When normal spinel Mg2O4Sn is calculated with DFT (PBE), the cell volume V is 666.8 Å³ and the number of atoms in the cell is 56.

We ran PET-MAD-S 1.6 (machine-learned potential) on Ge5Pb2Si3 (I-4m2) and found that its conventional cell volume is 504.7 Å³ and its number of formula units Z is 2.

When Sc3Pb7 (Cmmm) is calculated with DFT (PBEsol), the volume of the unit cell is 514.5 Å³ and the number of formula units Z is 2.

We ran hybrid DFT (HSE06) on Ga3LaNi (I-4m2) and found that its unit cell volume is 187.1 Å³ and its number of atoms in the cell is 10.

We ran MACE-MPA-0 (machine-learned potential) on CrMo2N6Ta3 (P3m1) and found that its unit cell volume (12 atoms) is 123.1 Å³ and its volume per atom is 10.26 Å³.

We ran r2SCAN+rVV10 on C15H14BrNO2 (P-1) and found that its volume of the conventional unit cell (66 atoms) is 631.0 Å³.

When Co2Cu2Ni (Imm2) is calculated with MACE-MPA-0 (machine-learned potential), the unit-cell volume is 113.2 Å³ and the number of atoms in the cell is 10.

When IrLaO4 (P21/c) is calculated with DFT (PBEsol), the unit cell volume is 311.4 Å³ and the number of formula units Z is 4.

When GaIn2 (Fm-3m) is calculated with DFT (r2SCAN), the unit cell volume is 304.7 Å³ and the number of atoms in the cell is 12.

When Al5As2N3 (R3m) is calculated with PET-OMAD-S (machine-learned potential), the volume of the unit cell (hexagonal axes, Z = 3) is 422.2 Å³.

When L10 CuNi is calculated with DFT (PBEsol), the volume of the unit cell is 21.59 Å³, the number of formula units Z is 1 and the volume per atom is 10.79 Å³.

We ran r2SCAN+rVV10 on KScMnCl6 (P312) and found that its unit cell volume is 245.0 Å³ and its number of atoms in the cell is 9.

When NiO6ScSiY (R3) is calculated with hybrid DFT (HSE06), the unit cell volume (hexagonal axes, 30 atoms) is 301.1 Å³.

When MoSeTe (Pmn21) is calculated with PET-MAD-S 1.6 (machine-learned potential), the unit-cell volume (6 atoms) is 130.4 Å³ and the volume per atom is 21.74 Å³.

We ran DFT (r2SCAN) on CoIrSb2 (P-3m1) and found that its cell volume V (Z = 1) is 72.60 Å³.

We ran optB88-vdW on S2Se2SnTi (P3m1) and found that its conventional cell volume is 137.4 Å³, its number of atoms in the cell is 6 and its volume per atom is 22.90 Å³.

We ran PBE+D3(BJ) on PtS2 (P-3m1) and found that its cell volume V (Z = 1) is 51.79 Å³.

We ran MACE-MPA-0 (machine-learned potential) on BaO6SrTi2 (Pmm2) and found that its volume of the conventional unit cell (10 atoms) is 128.5 Å³.

We ran PET-OMat-S (machine-learned potential) on β-MoNi4 and found that its volume of the unit cell is 116.2 Å³, its number of formula units Z is 2 and its volume per atom is 11.62 Å³.

When N6Ti3W (R-3) is calculated with DFT (r2SCAN), the unit cell volume (hexagonal axes, 60 atoms) is 643.8 Å³ and the volume per atom is 10.73 Å³.

When RbBO2 (R-3c) is calculated with r2SCANh, the unit cell volume (hexagonal axes, 72 atoms) is 1158 Å³.

We ran r2SCAN+SOC on MgZrAuZn (F-43m) and found that its unit-cell volume (Z = 4) is 288.4 Å³.

When Cu2Ga2MoO16W3 (P1) is calculated with hybrid DFT (HSE06), the cell volume is 263.5 Å³ and the number of formula units Z is 1.

We ran WC on Hg2Zn3Te5 (R3m) and found that its conventional cell volume (hexagonal axes) is 937.7 Å³, its number of formula units Z is 3 and its volume per atom is 31.26 Å³.

We ran DFT (r2SCAN) on Co3Ir3Ta2 (Im-3m) and found that its volume of the conventional unit cell is 435.8 Å³, its number of formula units Z is 4 and its volume per atom is 13.62 Å³.

When O9PrTa3 (P21/m) is calculated with DFT (r2SCAN), the cell volume V is 338.3 Å³, the number of formula units Z is 2 and the volume per atom is 13.01 Å³.

When I2La2O8Sb3Y (I4mm) is calculated with SevenNet-l3i5 (machine-learned potential), the volume of the unit cell (32 atoms) is 614.3 Å³.

We ran DFT (PBEsol) on Pb2SnSeTe2 (Imm2) and found that its cell volume (Z = 2) is 371.3 Å³.

When Cu2LiS3SeV (Cm) is calculated with MACE-MPA-0 (machine-learned potential), the unit-cell volume is 361.9 Å³, the number of atoms in the cell is 16 and the volume per atom is 22.62 Å³.

We ran DFT (r2SCAN) on Ba3O4Pd (Pmmm) and found that its cell volume V (8 atoms) is 147.8 Å³ and its volume per atom is 18.48 Å³.

When O3Sn2 (P21/c) is calculated with DFT (r2SCAN), the cell volume (20 atoms) is 280.3 Å³ and the volume per atom is 14.02 Å³.

When InGaN2 (P4/mmm) is calculated with PW91, the volume of the unit cell is 46.06 Å³, the number of atoms in the cell is 4 and the volume per atom is 11.52 Å³.